{"compound": "RbZn2NpBr8", "space_group": "R-3", "method": "r²SCAN+rVV10", "density-of-states mass of conduction electrons [m_e]": 18, "effective density of states in the conduction band at 300 K [per cm³]": 1.9e+21, "splitting between the lowest CB and the next like-spin CB [eV]": 0.09, "energy separation to the opposite-spin conduction band minimum [eV]": 0.80, "valence band DOS mass [m_e]": 17, "N_v at 300 K [per cm³]": 1.8e+21}
{"compound": "HgKSe2Tl", "space_group": "Pccm", "method": "r²SCAN+rVV10", "density-of-states mass of conduction electrons [m_e]": 1.4, "effective density of states in the conduction band at 300 K [per cm³]": 4.1e+19, "spacing of the two lowest CBs [eV]": 0.17, "m_h* [m_e]": 1.1, "valence band DOS mass [m_e]": 1.1, "N_v at 300 K [per cm³]": 2.9e+19}
{"compound": "Al2BaO4", "space_group": "Pnma", "method": "r2SCAN meta-GGA", "density-of-states mass of conduction electrons [m_e]": 2.0, "effective density of states in the conduction band at 300 K [per cm³]": 7.1e+19, "spacing of the two lowest CBs [eV]": 0.00, "m_h* [m_e]": 4.4, "valence band DOS mass [m_e]": 8.8, "N_v at 300 K [per cm³]": 6.5e+20}
{"compound": "Al5As3S3", "space_group": "Pmm2", "method": "r2SCAN meta-GGA", "density-of-states mass of conduction electrons [m_e]": 0.44, "effective density of states in the conduction band at 300 K [per cm³]": 7.4e+18, "spacing of the two lowest CBs [eV]": 0.05, "m_h* [m_e]": 0.42, "valence band DOS mass [m_e]": 1.1, "N_v at 300 K [per cm³]": 2.9e+19}
{"compound": "AsBr6Cs2Li", "space_group": "Fm-3m", "method": "r²SCAN+rVV10", "density-of-states mass of conduction electrons [m_e]": 1.3, "effective density of states in the conduction band at 300 K [per cm³]": 3.6e+19, "spacing of the two lowest CBs [eV]": 1.11, "m_h* [m_e]": 1.4, "valence band DOS mass [m_e]": 6.5, "N_v at 300 K [per cm³]": 4.1e+20}
{"compound": "NaLi3CrSbO6", "space_group": "C2", "method": "r²SCAN+U", "density-of-states mass of conduction electrons [m_e]": 0.71, "effective density of states in the conduction band at 300 K [per cm³]": 1.5e+19, "splitting between the lowest CB and the next like-spin CB [eV]": 0.32, "m_h* [m_e]": 9.3, "valence band DOS mass [m_e]": 9.6, "N_v at 300 K [per cm³]": 7.4e+20}
{"compound": "AsFS5", "space_group": "P1", "method": "r²SCAN+rVV10", "density-of-states mass of conduction electrons [m_e]": 0.86, "effective density of states in the conduction band at 300 K [per cm³]": 2e+19, "spacing of the two lowest CBs [eV]": 0.69, "m_h* [m_e]": 0.77, "valence band DOS mass [m_e]": 1.0, "N_v at 300 K [per cm³]": 2.7e+19}
{"compound": "AgBr3KNa", "space_group": "P2_1/m", "method": "r²SCAN+rVV10", "density-of-states mass of conduction electrons [m_e]": 0.51, "effective density of states in the conduction band at 300 K [per cm³]": 9.2e+18, "spacing of the two lowest CBs [eV]": 2.26, "m_h* [m_e]": 3.1, "valence band DOS mass [m_e]": 5.1, "N_v at 300 K [per cm³]": 2.9e+20}
{"compound": "Cs2CaI3Br", "space_group": "Immm", "method": "r²SCAN+rVV10", "density-of-states mass of conduction electrons [m_e]": 1.4, "effective density of states in the conduction band at 300 K [per cm³]": 4.3e+19, "spacing of the two lowest CBs [eV]": 0.09, "m_h* [m_e]": 3.5, "valence band DOS mass [m_e]": 6.2, "N_v at 300 K [per cm³]": 3.9e+20}
{"compound": "ordered CuGa0.5Al0.5Se2", "space_group": "I-4", "method": "r2SCAN meta-GGA", "density-of-states mass of conduction electrons [m_e]": 0.13, "effective density of states in the conduction band at 300 K [per cm³]": 1.2e+18, "spacing of the two lowest CBs [eV]": 1.08, "m_h* [m_e]": 0.81, "valence band DOS mass [m_e]": 0.91, "N_v at 300 K [per cm³]": 2.2e+19}
{"compound": "PdC10N2H8Br2Cl2", "space_group": "P-1", "method": "r²SCAN+rVV10", "density-of-states mass of conduction electrons [m_e]": 17, "effective density of states in the conduction band at 300 K [per cm³]": 1.8e+21, "spacing of the two lowest CBs [eV]": 0.21, "valence band DOS mass [m_e]": 22, "N_v at 300 K [per cm³]": 2.6e+21, "ΔE(VB1–VB2) [eV]": 0.11}
{"compound": "PRbSe6", "space_group": "Pca2_1", "method": "r²SCAN+rVV10", "density-of-states mass of conduction electrons [m_e]": 6.9, "effective density of states in the conduction band at 300 K [per cm³]": 4.6e+20, "spacing of the two lowest CBs [eV]": 0.00, "m_h* [m_e]": 2.9, "valence band DOS mass [m_e]": 7.0, "N_v at 300 K [per cm³]": 4.6e+20}